{"formula": "film of NdCd(100) on Ba2CaWO6(110)", "xc": "r²SCAN+rVV10 with HSE06 band edges", "remark": "this method failed a lab check: a barrier's change between two metals on one substrate; 4f levels left out", "Schottky barrier Φ_n [eV]": 0.243, "Schottky barrier Φ_p [eV]": 4.00}
{"formula": "film of YRh2(111) on trigonal La2O3(0001)", "xc": "r²SCAN+rVV10 with HSE06 band edges", "remark": "this method failed a lab check: a barrier's change between two metals on one substrate", "Schottky barrier Φ_n [eV]": 1.51, "Schottky barrier Φ_p [eV]": 3.76}
{"formula": "film of Au(111) on RbAlF4(001)", "xc": "r²SCAN+rVV10 with HSE06 band edges", "remark": "this method failed a lab check: a barrier's change between two metals on one substrate", "Schottky barrier Φ_n [eV]": 7.14, "Schottky barrier Φ_p [eV]": 2.52}
{"formula": "film of MoC(10-10) on trigonal La2O3(01-11), lattice match 3", "xc": "r²SCAN+rVV10 with HSE06 band edges", "remark": "this method failed a lab check: a barrier's change between two metals on one substrate", "Schottky barrier Φ_n [eV]": 2.88, "Schottky barrier Φ_p [eV]": 2.39}